* ZnCd₄Te₅ in R3m, no. 160: HSE06 + spin-orbit coupling intrinsic Seebeck coefficient at 900 K -490 μV/K
* Mo₃CsS₃ in P6₃/m, no. 176: HSE06 + spin-orbit coupling intrinsic Seebeck coefficient at 300 K 0 μV/K, intrinsic Seebeck coefficient at 600 K -2 μV/K, intrinsic Seebeck coefficient at 900 K -2 μV/K
* In2SiTe6 in C2/c: r2SCAN + spin-orbit coupling (remark: The undoped crystal's own electrons and holes change the coefficient by 10 μV/K or more up to 10¹⁹ per cm³ at 900 K, and the second set's often at heavier doping and lower temperature too. Those values, of which some even have their sign reversed, hang on the gap, and on giving electrons and holes the same relaxation time. r2SCAN usually makes a gap too narrow. HSE06 gives these bands a gap of 1.22 eV) intrinsic Seebeck coefficient at 600 K -350 μV/K, intrinsic Seebeck coefficient at 900 K -221 μV/K
* sulvanite-type TaCu₃Te₄: HSE06 + spin-orbit coupling intrinsic Seebeck coefficient at 900 K 398 μV/K
* K₂S₅ in P2₁2₁2₁, no. 19: r2SCAN + spin-orbit coupling Seebeck tensor component S_aa at 900 K without doping -184 μV/K, intrinsic S_bb(900 K) -635 μV/K, c-axis Seebeck coefficient α_c (undoped, T = 900 K) -1091 μV/K
* InSbO₄ in P2₁/c, no. 14: r2SCAN + spin-orbit coupling thermopower S (undoped, best-conducting direction, 900 K) -779 μV/K, thermoelectric power of the undoped crystal along its second-best conducting axis at 900 K -744 μV/K, Seebeck coeff. (intrinsic, 3rd most conductive direction, 900 K) -851 μV/K
* CdGeAsP in Cc, no. 9: HSE06 + spin-orbit coupling intrinsic Seebeck coefficient at 600 K -565 μV/K, intrinsic Seebeck coefficient at 900 K -385 μV/K
* Bi₂Ge₃Te₆ in R3m, no. 160: HSE06 + spin-orbit coupling Seebeck tensor component S_aa at 300 K without doping 5 μV/K
* MgZrPt2Sb2 in I-42d: HSE06 + spin-orbit coupling Seebeck tensor component S_aa at 300 K without doping -140 μV/K, Seebeck tensor component S_aa at 600 K without doping 27 μV/K, Seebeck tensor component S_aa at 900 K without doping 80 μV/K, c-axis Seebeck coefficient α_c (undoped, T = 300 K) 69 μV/K, c-axis Seebeck coefficient α_c (undoped, T = 600 K) 62 μV/K, c-axis Seebeck coefficient α_c (undoped, T = 900 K) 122 μV/K
* LaAuTeS in R-3m: r2SCAN + spin-orbit coupling (remark: The undoped crystal's own electrons and holes change the coefficient by 10 μV/K or more up to 10¹⁹ per cm³ at 300 K, up to 10²⁰ at 600 K and up to 10²⁰ at 900 K, and the second set's often at heavier doping and lower temperature too. Those values, of which some even have their sign reversed, hang on the gap, and on giving electrons and holes the same relaxation time. r2SCAN can close a real gap) Seebeck tensor component S_aa at 300 K without doping -33 μV/K, Seebeck tensor component S_aa at 600 K without doping -42 μV/K, Seebeck tensor component S_aa at 900 K without doping -32 μV/K, c-axis Seebeck coefficient α_c (undoped, T = 300 K) -9 μV/K, c-axis Seebeck coefficient α_c (undoped, T = 600 K) -28 μV/K, c-axis Seebeck coefficient α_c (undoped, T = 900 K) -57 μV/K
* LiNbO2 in P63/mmc: r2SCAN + spin-orbit coupling Seebeck tensor component S_aa at 900 K without doping 552 μV/K
* Ge₅Si₁₁ in P1, no. 1: r2SCAN + spin-orbit coupling (remark: The undoped crystal's own electrons and holes change the coefficient by 10 μV/K or more up to 10¹⁹ per cm³ at 900 K, and the second set's often at heavier doping and lower temperature too. Those values hang on the gap, and on giving electrons and holes the same relaxation time. r2SCAN usually makes a gap too narrow. HSE06 gives these bands a gap of 1.03 eV) intrinsic Seebeck coefficient at 600 K -66 μV/K, intrinsic Seebeck coefficient at 900 K -6 μV/K
* Au₂B₂SeS₃ in C2, no. 5: r2SCAN + spin-orbit coupling thermopower S (undoped, best-conducting direction, 900 K) -456 μV/K, thermoelectric power of the undoped crystal along its second-best conducting axis at 900 K -332 μV/K, Seebeck coeff. (intrinsic, 3rd most conductive direction, 900 K) -497 μV/K
* La3AgO6 in P2/m: r2SCAN + spin-orbit coupling (remark: The undoped crystal's own electrons and holes change the coefficient by 10 μV/K or more up to 10¹⁸ per cm³ at 900 K, and the second set's often at heavier doping and lower temperature too. Those values hang on the gap, and on giving electrons and holes the same relaxation time. r2SCAN usually makes a gap too narrow. HSE06 gives these bands a gap of 2.47 eV) thermopower S (undoped, best-conducting direction, 900 K) -671 μV/K, thermoelectric power of the undoped crystal along its second-best conducting axis at 900 K -164 μV/K, Seebeck coeff. (intrinsic, 3rd most conductive direction, 900 K) 683 μV/K
* ZnHgTe₂ in Pmn2₁, no. 31: HSE06 + spin-orbit coupling intrinsic Seebeck coefficient at 600 K -420 μV/K, intrinsic Seebeck coefficient at 900 K -277 μV/K
* Bi₂Ir in P2₁/c, no. 14: HSE06 + spin-orbit coupling Seebeck coeff. (intrinsic, 3rd most conductive direction, 300 K) 35 μV/K, Seebeck coeff. (intrinsic, 3rd most conductive direction, 600 K) 34 μV/K, Seebeck coeff. (intrinsic, 3rd most conductive direction, 900 K) 10 μV/K